DFT results

With r²SCAN+rVV10, we obtain for BaMg<sub>2</sub>Bi<sub>2</sub> in P-3m1 a G of 24.8 GPa, a Young's modulus (Y) of 60.8 GPa, a Poisson ratio of 0.22, a mass per unit volume of 5.93 g/cc, a bulk modulus B of 36.8 GPa and a Ranganathan–Ostoja-Starzewski anisotropy index of 0.39. Experiment gives it a density of 5.95 g/cm³ (Al2CaSi2 type, X-ray density).

Calculations on Ti3SiCN in P-3m1 with r²SCAN yield a G of 148 GPa, a Young's modulus (Y) of 358 GPa, a Poisson ratio of 0.21, a mass per unit volume of 4.70 g/cc, a bulk modulus B of 205 GPa and a Ranganathan–Ostoja-Starzewski anisotropy index of 0.07.

Calculations on Mg<sub>2</sub>Pd<sub>8</sub>As in P4/mmm with r²SCAN yield a G of 49.8 GPa, a Young's modulus (Y) of 134 GPa, a Poisson ratio of 0.35, a mass per unit volume of 9.45 g/cc, a bulk modulus B of 146 GPa and a Ranganathan–Ostoja-Starzewski anisotropy index of 0.61.

Calculations on CaIrPtGa2 in P4/nmm with r²SCAN yield a G of 34.6 GPa, a Young's modulus (Y) of 95.1 GPa, a Poisson ratio of 0.38, a mass per unit volume of 10.3 g/cc, a bulk modulus B of 125 GPa and a Ranganathan–Ostoja-Starzewski anisotropy index of 0.26.